{"compound": "NaAuIn2", "space_group": "Cmcm", "method": "r²SCAN", "cell volume V (Z = 4) [Å³]": 369.8}
{"compound": "vanadium germanide VGe₂", "space_group": "P6₂22, No. 180", "method": "r2SCAN+rVV10", "unit cell volume [Å³]": 128.8, "number of atoms in the cell": 9, "volume per atom [Å³]": 14.31}
{"compound": "MgCdAl₂Ga₂O₈", "space_group": "Imm2, No. 44", "method": "MACE-MPA-0+D3(BJ) (machine-learned potential)", "unit-cell volume [Å³]": 296.9, "number of formula units Z": 2, "volume per atom [Å³]": 10.60}
{"compound": "L12 TiCo₃", "method": "GGA-PBEsol", "unit-cell volume (Z = 1) [Å³]": 43.88}
{"compound": "cubic WO₃", "method": "r²SCAN", "cell volume [Å³]": 54.72, "number of formula units Z": 1, "volume per atom [Å³]": 13.68}
{"compound": "intermetallic Ta₃Mo", "space_group": "P2₁/m, No. 11", "method": "GGA-PBEsol", "volume of the unit cell (Z = 2) [Å³]": 135.9}
{"compound": "B4As3P", "space_group": "Cm", "method": "GGA-PBEsol", "cell volume (Z = 2) [Å³]": 208.2}
{"compound": "SiSSe", "space_group": "Ima2, No. 46", "method": "optB88-vdW", "unit-cell volume (12 atoms) [Å³]": 318.9}
{"compound": "titanium osmium silicide Ti₂Os₃Si", "space_group": "Cmmm, No. 65", "method": "GGA-PBEsol", "volume of the conventional unit cell (12 atoms) [Å³]": 164.8}
{"compound": "sodium bismuth sulfide NaBiS₂", "space_group": "Pm, No. 6", "method": "PET-OMAD-S (machine-learned potential)", "volume of the unit cell (Z = 2) [Å³]": 187.8}
{"compound": "vanadium chloride VCl₃", "space_group": "R3̄, No. 148", "method": "RPBE", "remark": "it relaxed far from the starting structure", "unit cell volume (hexagonal axes) [Å³]": 755.0, "number of atoms in the cell": 24}
{"compound": "MnIr3", "space_group": "P63/mmc", "method": "SCAN+rVV10", "remark": "not the ground state", "unit-cell volume (8 atoms) [Å³]": 105.2}
{"compound": "intermetallic Au₄Sn₅", "space_group": "R3m, No. 160", "method": "r2SCAN+rVV10", "unit cell volume (hexagonal axes) [Å³]": 629.4, "number of atoms in the cell": 27}
{"compound": "Fe2Pt4Si", "space_group": "P4/mmm", "method": "r²SCAN", "cell volume V [Å³]": 102.4, "number of atoms in the cell": 7}
{"compound": "HfCrN2", "space_group": "P4/mmm", "method": "GGA-PBEsol", "cell volume [Å³]": 41.06, "number of atoms in the cell": 4}
{"compound": "bismuth niobium oxide BiNbO₄", "space_group": "Cmc2₁, No. 36", "method": "GGA-PBEsol", "unit cell volume (Z = 4) [Å³]": 329.4}